Q: What does r2SCAN give for the Hf-Ru-Ir compound Hf3RuIr2 (#65)?
A: The avg. Bader charge (Hf) is 1.70 e, the avg. Bader charge (Ru) is -1.38 e and the avg. Bader charge (Ir) is -1.86 e.

Q: What does r2SCAN give for the magnesium ruthenium germanide MgRuGe2 (#63)?
A: The avg. Bader charge (Mg) is 1.60 e, the avg. Bader charge (Ru) is -1.00 e and the avg. Bader charge (Ge) is -0.30 e.

Q: What does r2SCAN give for the ytterbium hafnium hydride Yb2HfH8 (#44)?
A: The avg. Bader charge (Yb) is 1.52 e, the avg. Bader charge (Hf) is 2.01 e and the avg. Bader charge (H) is -0.63 e.

Q: What does r2SCAN give for Mg4MnRh5 (P4/mmm)?
A: The avg. Bader charge (Mg) is 1.58 e, the avg. Bader charge (Mn) is 0.81 e and the avg. Bader charge (Rh) is -1.43 e.

Task: estimate the r2SCAN result for the Fe-In-Sn compound Fe3InSn5 (#191).
Answer: avg. Bader charge (Fe) -0.02 e, avg. Bader charge (In) 0.36 e and avg. Bader charge (Sn) -0.06 e

Q: What does r2SCAN give for Y2Mn4Al3C3 (C2/c)?
A: The avg. Bader charge (Y) is 1.68 e, the avg. Bader charge (Mn) is 0.57 e, the avg. Bader charge (Al) is -0.31 e and the avg. Bader charge (C) is -1.57 e.

Q: What does r²SCAN+rVV10 give for K3DyAs2S8 (#15)?
A: The avg. Bader charge (K) is 0.84 e, the avg. Bader charge (Dy) is 1.98 e, the avg. Bader charge (As) is 1.21 e and the avg. Bader charge (S) is -0.87 e.

Q: What does r2SCAN give for the sodium gallium neptunium sulfide Na3GaNp3S8 (#166)?
A: The avg. Bader charge (Na) is 0.87 e, the avg. Bader charge (Ga) is 1.35 e, the avg. Bader charge (Np) is 1.94 e and the avg. Bader charge (S) is -1.22 e.

Q: What does r2SCAN give for the Ti-Fe-Ir compound Ti6Fe5Ir (#71)?
A: The avg. Bader charge (Ti) is 1.30 e, the avg. Bader charge (Fe) is -1.13 e and the avg. Bader charge (Ir) is -2.20 e.

Q: What does r²SCAN+rVV10 give for In2(O2)F6 (#69)?
A: The avg. Bader charge (In) is 2.22 e, the avg. Bader charge (O) is 0.00 e and the avg. Bader charge (F) is -0.74 e.

Q: What does r²SCAN+rVV10 give for K3NaZr2Te6 (C2/m)?
A: The avg. Bader charge (K) is 0.78 e, the avg. Bader charge (Na) is 0.85 e, the avg. Bader charge (Zr) is 1.87 e and the avg. Bader charge (Te) is -1.16 e.

Task: estimate the r2SCAN result for the calcium platinum copper germanide Ca2Pt4CuGe3 (#115).
Answer: avg. Bader charge (Ca) 1.46 e, avg. Bader charge (Pt) -1.02 e, avg. Bader charge (Cu) 0.17 e and avg. Bader charge (Ge) 0.33 e